Boltzmann equation in PET-MAD, on a structure that the potential relaxed and DFT didn't predicts that Mg$_2$ZnSb$_2$ (I4$_1$/acd) (temperature: 300) has a ratio of coherences' conductivity κ$_C$ to total lattice thermal conductivity at 300 K (Boltzmann equation, machine-learned force field) of 22.50 %, a Γ$_{4ph}$/Γ$_{total}$ of heat-carrying modes (300 K, BTE, ML potential) of 7.3 %, a phonon MFP at 50% of cumulative κ$_L$ at 300 K from the Boltzmann transport equation with an MLIP of 63.7 nm, a MLIP lattice thermal conductivity in the a direction at 300 K from the phonon BTE of 1.34 W/m-K, a κ$_{ph}$,b (300 K, MLIP + BTE) of 1.34 W/m-K and a lattice contribution to the c-axis thermal conductivity at 300 K from Boltzmann transport theory with a machine learning potential (MLP) of 1.17 W/m-K.
Boltzmann equation in PET-MAD, on a structure that the potential relaxed and DFT didn't predicts that LaBiAc$_2$ThO$_4$Te (P4mm) (temperature: 300) has a ratio of coherences' conductivity κ$_C$ to total lattice thermal conductivity at 300 K (Boltzmann equation, machine-learned force field) of 1.48 %, a Γ$_{4ph}$/Γ$_{total}$ of heat-carrying modes (300 K, BTE, ML potential) of 9.0 %, a phonon MFP at 50% of cumulative κ$_L$ at 300 K from the Boltzmann transport equation with an MLIP of 37.3 nm, a MLIP lattice thermal conductivity in the a direction at 300 K from the phonon BTE of 9.54 W/m-K, a κ$_{ph}$,b (300 K, MLIP + BTE) of 9.54 W/m-K and a lattice contribution to the c-axis thermal conductivity at 300 K from Boltzmann transport theory with a machine learning potential (MLP) of 2.22 W/m-K.
Boltzmann equation in PET-OMat, on a structure that the potential relaxed and DFT didn't predicts that KVO$_2$ (R$\bar{3}$m) (temperature: 300) has a ratio of coherences' conductivity κ$_C$ to total lattice thermal conductivity at 300 K (Boltzmann equation, machine-learned force field) of 6.22 %, a Γ$_{4ph}$/Γ$_{total}$ of heat-carrying modes (300 K, BTE, ML potential) of 7.3 %, a phonon MFP at 50% of cumulative κ$_L$ at 300 K from the Boltzmann transport equation with an MLIP of 5.4 nm, a MLIP lattice thermal conductivity in the a direction at 300 K from the phonon BTE of 5.90 W/m-K, a κ$_{ph}$,b (300 K, MLIP + BTE) of 5.90 W/m-K and a lattice contribution to the c-axis thermal conductivity at 300 K from Boltzmann transport theory with a machine learning potential (MLP) of 4.66 W/m-K.
Boltzmann equation in PET-MAD, on a structure that the potential relaxed and DFT didn't predicts that AgGaSi$_2$As$_4$ (I$\bar{4}$2m) (temperature: 300, grain: 50) has a ratio of coherences' conductivity κ$_C$ to total lattice thermal conductivity at 300 K (Boltzmann equation, machine-learned force field) of 1.46 %, a Γ$_{4ph}$/Γ$_{total}$ of heat-carrying modes (300 K, BTE, ML potential) of 13.3 %, a phonon MFP at 50% of cumulative κ$_L$ at 300 K from the Boltzmann transport equation with an MLIP of 67.6 nm, a MLIP lattice thermal conductivity in the a direction at 300 K from the phonon BTE of 7.51 W/m-K, a κ$_{ph}$,b (300 K, MLIP + BTE) of 7.51 W/m-K and a lattice contribution to the c-axis thermal conductivity at 300 K from Boltzmann transport theory with a machine learning potential (MLP) of 5.34 W/m-K.
Boltzmann equation in PET-MAD, on a structure that the potential relaxed and DFT didn't predicts that ZnAl$_2$GeSb$_4$ (I$\bar{4}$) (temperature: 300) has a ratio of coherences' conductivity κ$_C$ to total lattice thermal conductivity at 300 K (Boltzmann equation, machine-learned force field) of 0.19 %, a Γ$_{4ph}$/Γ$_{total}$ of heat-carrying modes (300 K, BTE, ML potential) of 14.4 %, a phonon MFP at 50% of cumulative κ$_L$ at 300 K from the Boltzmann transport equation with an MLIP of 937.2 nm, a MLIP lattice thermal conductivity in the a direction at 300 K from the phonon BTE of 33.34 W/m-K, a κ$_{ph}$,b (300 K, MLIP + BTE) of 33.34 W/m-K and a lattice contribution to the c-axis thermal conductivity at 300 K from Boltzmann transport theory with a machine learning potential (MLP) of 31.00 W/m-K.
Boltzmann equation in PET-MAD, on a structure that the potential relaxed and DFT didn't gives B-Nb$_2$O$_5$ (C2/c) (temperature: 300) a ratio of coherences' conductivity κ$_C$ to total lattice thermal conductivity at 300 K (Boltzmann equation, machine-learned force field) of 10.00 %, a Γ$_{4ph}$/Γ$_{total}$ of heat-carrying modes (300 K, BTE, ML potential) of 6.0 %, a phonon MFP at 50% of cumulative κ$_L$ at 300 K from the Boltzmann transport equation with an MLIP of 18.1 nm, a MLIP lattice thermal conductivity in the a direction at 300 K from the phonon BTE of 5.17 W/m-K, a κ$_{ph}$,b (300 K, MLIP + BTE) of 4.72 W/m-K and a lattice contribution to the c-axis thermal conductivity at 300 K from Boltzmann transport theory with a machine learning potential (MLP) of 6.15 W/m-K. Experimentally, Nb2O5 (amorphous) has a thermal conductivity of 1 W/(m K) (film, 298 K, before heating, picosecond thermoreflectance) and a thermal conductivity of 1.1 W/(m K) (film, 298 K, after heating to 500 C, picosecond thermoreflectance).
Boltzmann equation in PET-OMat, on a structure that the potential relaxed and DFT didn't predicts that AgPb$_2$Cu$_2$V$_3$O$_{12}$ (I4$_1$/acd) (temperature: 300) has a ratio of coherences' conductivity κ$_C$ to total lattice thermal conductivity at 300 K (Boltzmann equation, machine-learned force field) of 68.92 %, a Γ$_{4ph}$/Γ$_{total}$ of heat-carrying modes (300 K, BTE, ML potential) of 9.3 %, a phonon MFP at 50% of cumulative κ$_L$ at 300 K from the Boltzmann transport equation with an MLIP of 4.2 nm, a MLIP lattice thermal conductivity in the a direction at 300 K from the phonon BTE of 0.90 W/m-K, a κ$_{ph}$,b (300 K, MLIP + BTE) of 0.90 W/m-K and a lattice contribution to the c-axis thermal conductivity at 300 K from Boltzmann transport theory with a machine learning potential (MLP) of 0.62 W/m-K.